Simulation summary

Compound  Space group  Theory  Remark  Result  measured
Fe₂TlNaBr₈  C2/m  r2SCAN+U+rVV10 shifted to the HSE06 gap  -  static refractive index n(0) 1.93; electronic contribution to the dielectric constant 3.74; refractive index at 589 nm 2.07; Δn (long-wavelength limit) 0.075; optical anisotropy Δn (589 nm) 0.090; νd 6.8  -
C8H22I6N2  P-1  r2SCAN+rVV10 shifted to the HSE06 gap  -  static refractive index n(0) 2.21; electronic contribution to the dielectric constant 4.91; refractive index at 589 nm 2.79; Δn (long-wavelength limit) 1.219; optical anisotropy Δn (589 nm) 2.355; optical absorption edge at 1 μm⁻¹ (direct transitions only) 2.29 eV  -
C₇H₈Br₂  P-1  r2SCAN+rVV10 shifted to the HSE06 gap  -  static refractive index n(0) 1.96; electronic contribution to the dielectric constant 3.84; refractive index at 589 nm 2.14; Δn (long-wavelength limit) 0.529; optical anisotropy Δn (589 nm) 0.850; optical absorption edge at 1 μm⁻¹ (direct transitions only) 2.82 eV  -
Tutton salt Rb₂Ni(SeO₄)₂·6H₂O  -  r2SCAN+U shifted to the HSE06 gap  -  static refractive index n(0) 1.56; electronic contribution to the dielectric constant 2.43; refractive index at 589 nm 1.57; Δn (long-wavelength limit) 0.011; optical anisotropy Δn (589 nm) 0.012; νd 62  size of the birefringence 0.0192 (monoclinic Tutton's salt, single crystal, at 589 nm)
C₁₂H₁₂BIN₈Pb  P-1  r2SCAN shifted to the HSE06 gap + spin-orbit coupling  -  static refractive index n(0) 1.81; electronic contribution to the dielectric constant 3.28; refractive index at 589 nm 1.86; Δn (long-wavelength limit) 0.084; optical anisotropy Δn (589 nm) 0.109; νd 22  -
NH₄VBr₃  P6₃  r2SCAN+U+rVV10 shifted to the HSE06 gap  -  static refractive index n(0) 1.83; electronic contribution to the dielectric constant 3.33; refractive index at 589 nm 1.86; Δn (long-wavelength limit) 0.017; optical anisotropy Δn (589 nm) 0.023; νd 32  -
VSn₂RbBr₈  P-1  r2SCAN+U+rVV10 shifted to the HSE06 gap  -  static refractive index n(0) 2.11; electronic contribution to the dielectric constant 4.46; refractive index at 589 nm 2.11; Δn (long-wavelength limit) 0.160; optical anisotropy Δn (589 nm) 0.052; optical absorption edge at 1 μm⁻¹ (direct transitions only) 1.93 eV  -
RbHClF  Ima2  r2SCAN shifted to the HSE06 gap  -  static refractive index n(0) 1.50; electronic contribution to the dielectric constant 2.25; refractive index at 589 nm 1.51; Δn (long-wavelength limit) 0.036; optical anisotropy Δn (589 nm) 0.037; νd 59  -
Ba₂NF  I4₁/amd  r2SCAN shifted to the HSE06 gap  -  static refractive index n(0) 2.34; electronic contribution to the dielectric constant 5.46; refractive index at 589 nm 2.42; Δn (long-wavelength limit) 0.115; optical anisotropy Δn (589 nm) 0.323; optical absorption edge at 1 μm⁻¹ (direct transitions only) 1.22 eV  -
FrTiSe2  C2/c  r2SCAN+rVV10 shifted to the HSE06 gap  -  static refractive index n(0) 2.18; electronic contribution to the dielectric constant 4.76; refractive index at 589 nm 2.35; Δn (long-wavelength limit) 0.393; optical anisotropy Δn (589 nm) 0.569; optical absorption edge at 1 μm⁻¹ (direct transitions only) 2.45 eV  -
ScBiNa₂S₄  P2/m  r2SCAN shifted to the HSE06 gap  -  static refractive index n(0) 2.56; electronic contribution to the dielectric constant 6.53; refractive index at 589 nm 2.75; Δn (long-wavelength limit) 0.278; optical anisotropy Δn (589 nm) 0.382; νd 9.9  -
Cs2Se5  C2/m  r2SCAN+rVV10 shifted to the HSE06 gap  -  static refractive index n(0) 2.79; electronic contribution to the dielectric constant 7.77; refractive index at 589 nm 3.74; Δn (long-wavelength limit) 0.728; optical anisotropy Δn (589 nm) 1.370; optical absorption edge at 1 μm⁻¹ (direct transitions only) 1.68 eV  -
Ta₂Sm₄Na₂K₂O₁₃  C2/c  r2SCAN shifted to the HSE06 gap  -  static refractive index n(0) 1.86; electronic contribution to the dielectric constant 3.47; refractive index at 589 nm 1.89; Δn (long-wavelength limit) 0.010; optical anisotropy Δn (589 nm) 0.012; νd 42  -
Sn₂TeSe₃  Pm  r2SCAN+rVV10 shifted to the HSE06 gap  -  static refractive index n(0) 3.44; electronic contribution to the dielectric constant 11.8; refractive index at 589 nm 3.72; Δn (long-wavelength limit) 0.168; optical anisotropy Δn (589 nm) 0.115; optical absorption edge at 1 μm⁻¹ (direct transitions only) 0.76 eV  -
BiTeO₄F  C2/m  r2SCAN shifted to the HSE06 gap  -  static refractive index n(0) 1.94; electronic contribution to the dielectric constant 3.76; refractive index at 589 nm 2.01; Δn (long-wavelength limit) 0.036; optical anisotropy Δn (589 nm) 0.042; νd 17  -
MoK₂Br₆  I4/m  r2SCAN+U+rVV10 shifted to the HSE06 gap  -  static refractive index n(0) 2.18; electronic contribution to the dielectric constant 4.73; refractive index at 589 nm 1.54; Δn (long-wavelength limit) 0.326; optical anisotropy Δn (589 nm) 0.699; optical absorption edge at 1 μm⁻¹ (direct transitions only) 1.53 eV  -
KBr₄  P-1  r2SCAN+rVV10 shifted to the HSE06 gap  -  static refractive index n(0) 2.35; electronic contribution to the dielectric constant 5.54; refractive index at 589 nm 2.78; Δn (long-wavelength limit) 1.209; optical anisotropy Δn (589 nm) 1.826; optical absorption edge at 1 μm⁻¹ (direct transitions only) 2.73 eV  -
C₄H₁₄Li₂O₁₂P₄  C2/c  r2SCAN+rVV10 shifted to the HSE06 gap  -  static refractive index n(0) 1.57; electronic contribution to the dielectric constant 2.46; refractive index at 589 nm 1.58; Δn (long-wavelength limit) 0.046; optical anisotropy Δn (589 nm) 0.048; νd 77  -
KGaCr2O8  P-3  r2SCAN shifted to the HSE06 gap  -  static refractive index n(0) 2.03; electronic contribution to the dielectric constant 4.12; refractive index at 589 nm 2.12; Δn (long-wavelength limit) 0.034; optical anisotropy Δn (589 nm) 0.038; νd 16  -
CrGaMgO₄  P4₁22  r2SCAN+U shifted to the HSE06 gap  -  static refractive index n(0) 1.92; electronic contribution to the dielectric constant 3.68; refractive index at 589 nm 1.95; Δn (long-wavelength limit) 0.007; optical anisotropy Δn (589 nm) 0.007; νd 39  -
Mg₃Ag₂F₈  C2/m  r2SCAN shifted to the HSE06 gap  -  static refractive index n(0) 1.46; electronic contribution to the dielectric constant 2.14; refractive index at 589 nm 1.47; Δn (long-wavelength limit) 0.005; optical anisotropy Δn (589 nm) 0.006; νd 74  -
WNbSr₂N₅  Cmc2₁  r2SCAN shifted to the HSE06 gap  -  static refractive index n(0) 2.53; electronic contribution to the dielectric constant 6.40; refractive index at 589 nm 2.68; Δn (long-wavelength limit) 0.294; optical anisotropy Δn (589 nm) 0.386; νd 12  -
Dy2V2O7  Fd-3m  r2SCAN+U shifted to the HSE06 gap  4f levels left out  static refractive index n(0) 2.29; electronic contribution to the dielectric constant 5.26; refractive index at 589 nm 2.43; optical absorption edge at 1 μm⁻¹ (direct transitions only) 2.70 eV; calculated absorption onset relative to the band gap 0.68 eV; optical absorption edge at 10 μm⁻¹ (direct transitions only) 2.77 eV  -
CaBrCl  P3m1  r2SCAN+rVV10 shifted to the HSE06 gap  -  static refractive index n(0) 1.73; electronic contribution to the dielectric constant 3.00; refractive index at 589 nm 1.76; Δn (long-wavelength limit) 0.037; optical anisotropy Δn (589 nm) 0.040; νd 38  -
NpRb₃Ge₂O₈  C2/m  r2SCAN shifted to the HSE06 gap  -  static refractive index n(0) 1.76; electronic contribution to the dielectric constant 3.11; refractive index at 589 nm 1.80; Δn (long-wavelength limit) 0.053; optical anisotropy Δn (589 nm) 0.063; νd 28  -
PuH2Cl  R-3m  r2SCAN+rVV10 shifted to the HSE06 gap  -  static refractive index n(0) 2.10; electronic contribution to the dielectric constant 4.43; refractive index at 589 nm 2.17; Δn (long-wavelength limit) 0.143; optical anisotropy Δn (589 nm) 0.182; νd 19  -
ZnAg₂Rb₃F₉  P-3m1  r2SCAN shifted to the HSE06 gap  -  static refractive index n(0) 3.83; electronic contribution to the dielectric constant 14.7; refractive index at 589 nm 0.32; Δn (long-wavelength limit) 0.896; optical anisotropy Δn (589 nm) 0.345; optical absorption edge at 1 μm⁻¹ (direct transitions only) 0.50 eV  -
GaK₃Sb₂  Ibam  r2SCAN+rVV10 shifted to the HSE06 gap  -  static refractive index n(0) 2.81; electronic contribution to the dielectric constant 7.88; refractive index at 589 nm 3.24; Δn (long-wavelength limit) 0.228; optical anisotropy Δn (589 nm) 0.703; optical absorption edge at 1 μm⁻¹ (direct transitions only) 1.44 eV  -
PmCeO₂Te  I4mm  r2SCAN shifted to the HSE06 gap  -  static refractive index n(0) 2.31; electronic contribution to the dielectric constant 5.33; refractive index at 589 nm 2.41; Δn (long-wavelength limit) 0.121; optical anisotropy Δn (589 nm) 0.137; optical absorption edge at 1 μm⁻¹ (direct transitions only) 2.81 eV  -
NZP-type NaZr₂As₃O₁₂  -  r2SCAN shifted to the HSE06 gap  -  static refractive index n(0) 1.69; electronic contribution to the dielectric constant 2.86; refractive index at 589 nm 1.71; Δn (long-wavelength limit) 0.007; optical anisotropy Δn (589 nm) 0.006; νd 45  -
Fe₂NbV₃P₆O₂₄  P1  r2SCAN+U shifted to the HSE06 gap  -  static refractive index n(0) 1.80; electronic contribution to the dielectric constant 3.25; refractive index at 589 nm 1.86; Δn (long-wavelength limit) 0.079; optical anisotropy Δn (589 nm) 0.111; optical absorption edge at 1 μm⁻¹ (direct transitions only) 2.62 eV  -
SnHfEuRaO₆  F-43m  r2SCAN shifted to the HSE06 gap  -  static refractive index n(0) 1.96; electronic contribution to the dielectric constant 3.84; refractive index at 589 nm 1.99; νd 40; optical absorption edge at 1 μm⁻¹ (direct transitions only) 3.98 eV; calculated absorption onset relative to the band gap 0.85 eV  -